First-principles data

r2SCAN run on orthorhombic V2MnGa [Immm] finished: minimum V–Mn interatomic distance = 2.58 Å, minimum Mn–Ga interatomic distance = 2.61 Å
r2SCAN run on orthorhombic Sc3FeSi3 [Pnma] finished: minimum Fe–Si interatomic distance = 2.36 Å, dNN(Si–Si) = 2.41 Å, minimum Sc–Si interatomic distance = 2.71 Å